According to r²SCAN, UPa2Li3Se6 (C2/m) has a magnetic moment of 0.00 μ_B/atom.